Task: estimate the HSE06 result for O5 Ti2 V1 (100) (C2/c) (top layer O, then Ti, from the bulk band edges).
Answer: surface EA 3.72 eV

Task: estimate the HSE06 result for CuAu-ordered CuAlS2 (001) (top layer a half-occupied layer of Cu, then S, from the bulk band edges).
Answer: surface EA 2.66 eV

Q: What does HSE06 give for pseudocubic Si3P4 (110) (P-43m) (top layer a half-occupied layer of SiP2, then P, from the bulk band edges)?
A: The surface EA is 4.82 eV.

Task: estimate the r²SCAN result for La4 O4 S1 Se2 (010) (Amm2) (top layer 2 Se (out of La4 O4 S1 Se2), then La4O4Se2 (out of La4 O4 S1 Se2) and La4 O4 S1 Se2, from the bulk band edges).
Answer: surface EA 3.81 eV

Q: What does r2SCAN+D3(BJ) give for a 2D slab of Bi1 H1 O6 Se2 (Cmc21) (2L) (remark: doubtful)?
A: The surface EA is 2.40 eV.

Task: estimate the HSE06 result for the (01-12) surface of MnSiF6 (R-3) (ending in F over 2 F, from the bulk band edges).
Answer: surface EA 2.32 eV

Q: What does r2SCAN+rVV10 give for As2 Hg1 (0001) (P-3m1) (top layer As, then As, from the bulk band edges)?
A: The surface EA is 4.44 eV.

Task: estimate the r2SCAN+U result for β-RbMnCl3·2H2O (011) (top layer Rb, then Cl, from the bulk band edges).
Answer: surface EA 1.60 eV

Task: estimate the HISS result for the (11-20) surface of BaMgAsH (P3m1) (6.8 Å film).
Answer: surface EA 2.15 eV

Task: estimate the HSE06 result for the (0001) surface of Bi2S3 (R-3m) (ending in S over Bi, from the bulk band edges).
Answer: surface EA 5.25 eV